Calculated properties

We ran DFT (PBEsol) on Be₅Pd₂Y (P6̄m2) and found that its volume of the conventional unit cell is 94.96 Å³ and its number of atoms in the cell is 8.
When MgCuP (P63mc) is calculated with PET-MAD-S 1.6+D3(BJ) (machine-learned potential), the volume of the conventional unit cell (Z = 2) is 86.17 Å³.
We ran MACE-MPA-0 (machine-learned potential) on NiAs-type CrSb (P63/mmc) and found that its volume of the conventional unit cell (Z = 2) is 84.92 Å³ and its volume per atom is 21.23 Å³.
When GaBSb₂ (P3m1) is calculated with DFT (PBEsol), the volume of the conventional unit cell is 91.11 Å³ and the number of atoms in the cell is 4.
We ran r²SCAN+rVV10 on CaMg(HAsO4)2·2H2O (P-1) and found that its volume of the conventional unit cell is 415.6 Å³ and its number of formula units Z is 2.
When ordered GaP₀.₅As₀.₂₅Sb₀.₂₅ (Pmm2) is calculated with PBEsol+D3(BJ)-ATM+SOC, the volume of the conventional unit cell is 176.4 Å³, the number of atoms in the cell is 8 and the volume per atom is 22.06 Å³.
We ran DFT (PBEsol) on SnGeSeTe (R3m) and found that its volume of the conventional unit cell (hexagonal axes) is 316.4 Å³ and its number of formula units Z is 3.
We ran MACE-MPA-0 (machine-learned potential) on geikielite (MgTiO3) (R-3) and found that its volume of the conventional unit cell (hexagonal axes) is 319.1 Å³ and its number of atoms in the cell is 30.
When PtRh₅Hf₄ (C2/m) is calculated with DFT (r2SCAN), the volume of the conventional unit cell is 330.2 Å³ and the number of formula units Z is 2.
We ran DFT (r2SCAN) on Ru₄MnSi₃ (I4/mmm) and found that its volume of the conventional unit cell (Z = 2) is 200.8 Å³ and its volume per atom is 12.55 Å³.
When Cr₃Ge (Pm3̄n) is calculated with hybrid DFT (HSE06), the volume of the conventional unit cell (Z = 2) is 92.04 Å³.
We ran SevenNet-0 (machine-learned potential) on SnHfS₄ (P4̄m2) and found that its volume of the conventional unit cell is 127.6 Å³ and its number of atoms in the cell is 6.
We ran DFT (PBEsol) on MoTa₅ (P2/m) and found that its volume of the conventional unit cell is 103.2 Å³ and its number of formula units Z is 1.
When MgHgTe2 (P-4m2) is calculated with hybrid DFT (HSE06), the volume of the conventional unit cell (4 atoms) is 138.1 Å³.
When SnZn₂Co₅MoHf (C2/m) is calculated with DFT (r2SCAN), the volume of the conventional unit cell (Z = 4) is 537.6 Å³ and the volume per atom is 13.44 Å³.
We ran PET-MAD-S 1.6 (machine-learned potential) on W₃V (Cmmm) and found that its volume of the conventional unit cell (8 atoms) is 123.0 Å³.
When Au₃RbSe₂ (P3̄m1) is calculated with DFT (PBE), the volume of the conventional unit cell is 192.6 Å³, the number of formula units Z is 1 and the volume per atom is 32.11 Å³.
When VMg₃CaO₅ (R3m) is calculated with r²SCAN+U, the volume of the conventional unit cell (hexagonal axes) is 307.8 Å³ and the number of atoms in the cell is 30.
When WZr₂O₇ (P1̄) is calculated with DFT (PBE), the volume of the conventional unit cell (20 atoms) is 257.4 Å³.
When Mg₅Ca₇Te₄O₂₄ (R3) is calculated with DFT (r2SCAN), the volume of the conventional unit cell (hexagonal axes, 120 atoms) is 1394 Å³.
When CuPt₄Ni₃ (P4/mmm) is calculated with r²SCAN+rVV10, the volume of the conventional unit cell is 104.5 Å³ and the number of formula units Z is 1.
We ran DFT (PBEsol) on TiO₂ (Fd3̄m) and found that its volume of the conventional unit cell (Z = 8) is 580.9 Å³.
We ran DFT (PBEsol) on CuIr₄B₃ (I4/mcm) and found that its volume of the conventional unit cell is 345.0 Å³ and its number of formula units Z is 4.
We ran PET-OMat-S (machine-learned potential) on TaTiBa₂O₆ (P4/mmm) and found that its volume of the conventional unit cell (Z = 1) is 137.0 Å³ and its volume per atom is 13.70 Å³.